{"compound": "MnTeS2", "space_group": "R-3m, #166", "system": "under biaxial strain of -2% in the (0001) plane", "method": "r2SCAN", "remark": "doubtful", "orbital magnetic moment μL of the most magnetic species [Bohr magnetons]": 0.005, "elastic strain energy [meV/atom]": 6.331, "average in-plane stress (σxx + σyy)/2 (tensile > 0) [GPa]": -2.433}